Simulation summary

orthorhombic terbium tin germanide TbSnGe (Cmcm, #63) / r²SCAN / bulk modulus 72 GPa
NiPd6In (P4/mmm) / r²SCAN / site moments (Ni) 1.13 μB
trigonal Si5C (P3m1, #156), +1.6% (0001) biaxial strain / r²SCAN / lowest optical phonon at the zone centre (negative if imaginary) 109.9 cm⁻¹
CaTiPt2Al (I-4m2) / r²SCAN / unscreened plasma energy of free electrons 3.33 eV / least unscreened plasma energy over polarisations 2.71 eV / lowest plasmon 13.29 eV / sunlight absorbed by an opaque piece 47 % / daylight through a 10 nm film 26 % / width of hyperbolic range 0.00 eV
monoclinic NaSbF4 (P2_1/c, #14) / HSE / electronic permittivity 2.40 / refractive index 1.55 / birefringence 0.080 / reflectance below the gap 0.046 / electronic polarisability 6.67 Å³ per formula unit
rhombohedral Y-Zn-Fe compound Y2ZnFe3 (R-3m, #166) / rVV10 / formation energy -0.1 eV/atom
orthorhombic Sr14Ge11N6 (Pmmn, #59) / r²SCAN+rVV10 / magnetic moment 0.0 μB/atom
monoclinic Ga2CsH3P2O10 (P2_1/c, #14) / r²SCAN / quadrupole coupling size (Ga) 21.2 MHz / highest NQR line (Ga) 11.4 MHz / field gradient Vzz (P) 2.17 ×10²¹ V/m² / field gradient's asymmetry (P) 0.38
Y2Pt3AgGa4 (P-4m2) / r²SCAN / electrons per atom (filled shells, Y 4d) 1.9 / band centre from the Fermi level (filled shells, Y 4d) -2.55 eV / electrons per atom (filled shells, Pt 5d) 9.0 / band centre from the Fermi level (filled shells, Pt 5d) -3.67 eV / electrons per atom (filled shells, Ag 4d) 9.7 / band centre from the Fermi level (filled shells, Ag 4d) -5.50 eV
tetragonal Zr-Ti-Co compound ZrTiCo2 (P4/mmm, #123) / r²SCAN with spin–orbit coupling / orbital moments (spins along c, Ti) -0.009 μB / orbital moments (spins along c, Co) 0.045 μB / orbital moments (spins along a, Co) 0.047 μB
trigonal europium cadmium iodide EuCd2I6 (P-31m, #162) / r²SCAN+rVV10 (remark: the magnetic order is undecided) / largest atomic moment 6.92 μB / magnetisation 0.23 T / lead of parallel spins over the best other order 0.0 meV per magnetic atom
monoclinic lanthanum iron aluminum oxide La2FeAlO6 (C2/m, #12), substitutional Mn impurity at the Fe site, 1 of 4 replaced / GGA-PBEsol (remark: not the ground state) / net spin moment of the cell 13 μB / largest spin moment on one atom 3.743 μB
monoclinic CmMoO4Cl (Pc, #7) / r²SCAN / energy above hull 0.0 meV/atom / cohesive energy 5.80 eV/atom / density 6.83 g/cm³ / net moment 0.00 μB per formula unit / formation energy with spin-orbit coupling -2.635 eV/atom
tetragonal Al3AgAs2Te2 (P-4m2, #115) / r²SCAN / lattice thermal conductivity in its best direction at 300 K by the Boltzmann equation in r2SCAN 3.82 W/(m K)
Hg4BeSe5 (I-4) / HSE06 with spin–orbit coupling / undoped Seebeck coefficient (a, 300 K) -695 μV/K / undoped Seebeck coefficient (a, 600 K) -337 μV/K / undoped Seebeck coefficient (a, 900 K) -221 μV/K / undoped Seebeck coefficient (c, 300 K) -711 μV/K / undoped Seebeck coefficient (c, 600 K) -350 μV/K / undoped Seebeck coefficient (c, 900 K) -234 μV/K
monoclinic magnesium cadmium mercury selenide MgCdHg2Se4 (Pm, #6), keeping the MgCdHg2S4 lattice / HSE (remark: doubtful: a control may not isolate what it is meant to, or may not be quite as described) / calculated smallest direct gap 1.485 eV
Cu(001) on C(111) (diamond structure) / r²SCAN+rVV10 (remark: this method failed its lab check) / work of separation 1.43 J/m² / work of adhesion (at most twice the metal's surface energy) 1.43 J/m² / contact angle 107 degrees [expt.: Cu on C (diamond): work of adhesion 0.23 J/m² (liquid metal, contact angle)]
monoclinic Tl2LaAcTe3Se (Cm, #8), ordered, space group Cm, 50% unlike pairs / r²SCAN / formation energy -1.4 eV/atom
tetragonal Ag-Zn-Ga compound Ag5ZnGa (P4/mmm, #123) / r²SCAN / resistivity times mean free path along worst axis 10.9 ×10⁻¹⁶ Ω m²
monoclinic AuLa4AsTe2 (P2/m, #10) / r²SCAN+rVV10 / volume 32 Å³/atom
Sc2FeRu5Si2 (P4/mbm) / r²SCAN / formation energy -0.6 eV/atom
Ni(SCN)2 (C2/m) / r²SCAN+rVV10 / vibrational free energy (50 K) 91 meV/atom / vibrational free energy (100 K) 89 meV/atom / vibrational free energy (200 K) 79 meV/atom / vibrational free energy (298 K) 61 meV/atom / vibrational free energy (600 K) -27 meV/atom / vibrational free energy (1000 K) -196 meV/atom
Zr2Si3C4Ge (I-4m2) / GGA-PBEsol / calculated band gap 0.0 eV
glassy Sn-In-Hf-Ga-O (cation ratio Sn:In:Hf:Ga = 46:27:16:11) / r²SCAN+rVV10 (remark: a learned potential made the glass) / density 6.99 g/cm³
triclinic Nd2CuS2O14Te2 (P-1, #2), temperature: 600 K / r²SCAN / frequency below which heat is carried in 100 nm grains (50%) 46 cm-1 / frequency below which heat is carried in 100 nm grains (90%) 418 cm-1
R3m MoS2(0001) covered by F-43m InP(111)B / r²SCAN+rVV10 with HSE06 band edges / valence offset (film less substrate) 0.82 eV / conduction offset (film less substrate) 0.79 eV
ScZrPdAu (F-43m) / r²SCAN / electrons per atom (filled shells, Sc 3d) 1.7 / band centre from the Fermi level (filled shells, Sc 3d) -2.45 eV / electrons per atom (filled shells, Zr 4d) 3.1 / band centre from the Fermi level (filled shells, Zr 4d) -2.43 eV / electrons per atom (filled shells, Pd 4d) 9.2 / band centre from the Fermi level (filled shells, Pd 4d) -3.55 eV
orthorhombic Ti-Ir-Zn compound Ti11Ir4Zn9 (Cmmm, #65) / r²SCAN / volume 16 Å³/atom
MgAuBi (F-43m) / r²SCAN+rVV10 / bulk modulus 73 GPa
tetragonal Na3PS4 (P-421c) / r²SCAN / nearest neighbours (P–S) 2.06 Å / nearest neighbours (Na–S) 2.82 Å
Sr3LaBi3 (P213) / r²SCAN+rVV10 / elastic constant (C11) 79.5 GPa / elastic constant (C12) 16.5 GPa / elastic constant (C44) 19.3 GPa
trigonal tin platinum selenide Sn4PtSe10 (P-3m1, #164), neutral Sn monovacancy (site 2 of 2), 45-atom cell, chemical potentials of the pure elements / rev-vdW-DF2 (remark: doubtful: it includes the strain energy of another functional's geometry) / formation energy 4.3 eV